Calculated properties

Ag₃NbSe₄ (#215) was studied in r²SCAN+rVV10, where its volume equals 28.8 Å³ per atom.

Within r²SCAN+rVV10 with HSE06 band edges, PbFCl-type BaHBr(001) grown on tetragonal Ca₄As₂O(001) is found to have a valence offset (film less substrate) of -1.91 eV and a conduction offset (film less substrate) of 0.310 eV.

ZrCuIn (#186) (constrained to the ZrAuIn lattice) was studied in HSE12s, where its lowest optical phonon at the zone centre (negative if imaginary) equals 86.74 cm⁻¹.

Sr₂NdRuO₆ (#225) was studied in r2SCAN (remark: doubtful), where its formation energy equals -2.65 eV per atom.

NbCo2Ga (Fm-3m) was studied in BLYP, where its magnetic moment equals 0.46 μB per atom. Measurements on it find a saturation moment per atom of 0.347 μB (L2_1).

enargite-type Cu₃PS₄ (-1.5% equibiaxial strain in (010), other strain components zero) was studied in LDA, where its calculated smallest direct gap equals 1.452 eV.

The point defect F_S in ordered CuInSe₁.₅S₀.₅ (#5) (in the growth limit that most favours this defect) was studied in r²SCAN with HSE06 band edges, where its formation energy with Fermi level at valence band top (charge +1) equals 0.56 eV, its formation energy with Fermi level at valence band top (charge 0) equals 1.43 eV and its formation energy with Fermi level at valence band top (charge -1) equals 2.43 eV.

Within PBEsol, Ra₂LaSbO₆ (#148) (uniaxially strained by +1.5% along [112̄0], zero transverse strain) is found to have a lowest optical phonon at the zone centre (negative if imaginary) of 29.19 cm⁻¹, a mean electronic relative permittivity of 4.476 and a long-wavelength refractive index (mean over directions) of 2.116.

Within r2SCAN, Zr₃CoAl₃Sn₂ (#189) is found to have a quadrupole coupling size (Co) of 12.4 MHz, a highest NQR line (Co) of 2.66 MHz, a field gradient Vzz (Al) of -2.38 ×10²¹ V/m², a field gradient's asymmetry (Al) of 0.67, a quadrupole coupling size (Al) of 8.44 MHz and a highest NQR line (Al) of 2.36 MHz.

The point defect O_P in Ba₃(BO₃)P (#194) was studied in r²SCAN with HSE06 band edges, where its emission width at 300 K (hole capture at charge 0) equals 0.48 eV.

Within r²SCAN+rVV10, BaCa₂Bi₂ (#164) is found to have a distance to the next valence band of 0.14 eV.

Within r2SCAN, Sc2Rh4ZnIn (P4/mmm) is found to have a states at the Fermi level per eV per atom of its element (Sc 3d) of 0.32, a states at the Fermi level per eV per atom of its element (Rh 4d) of 0.28, a states at the Fermi level per eV per atom of its element (Zn 3d) of 0.008, a states at the Fermi level per eV per atom of its element (In 5s) of 0.053 and a states at the Fermi level per eV per atom of its element (In 5p) of 0.33.

Cu₄MgNb₂Te₈ (#119) (temperature: 600, bands: hse06, carriers: holes, doping: 19) was studied in AMSET without the carriers' screening of phonons (r²SCAN's bands fitted to HSE06's, with spin-orbit coupling), where its Seebeck coefficient with 10¹⁹ holes per cm³ at 600 K by AMSET equals 460 μV/K, its peak power factor with holes at 600 K by AMSET equals 21.5 μW/(cm K²), its peak power factor with holes at 600 K by AMSET along the best axis equals 28.9 μW/(cm K²), its ratio of the best axis's peak power factor with holes at 600 K by AMSET to the worst axis's at that doping equals 4.0 and its peak figure of merit with holes at 600 K for an assumed lattice equals 0.85.

The point defect Hᵢ in ordered Hf₀.₅Zr₀.₅O₂ (#115) was studied in HSE06, where its transition level above valence band (+1/-1) equals 4.07 eV and its transition level below conduction band (+1/-1) equals 1.89 eV.

LiTiPdTl (F-43m) was studied in PET-OMAD-S (machine-learned potential), where its longitudinal speed of sound in a polycrystal equals 4.063 km/s, its transverse speed of sound in a polycrystal equals 1.927 km/s and its elastic Debye temperature equals 256.4 K.

Within r²SCAN+rVV10, C₃₆H₄₂Cr (#5) is found to have a nearest neighbours (C–H) of 1.08 Å, a nearest neighbours (C–C) of 1.38 Å and a nearest neighbours (Cr–C) of 2.14 Å.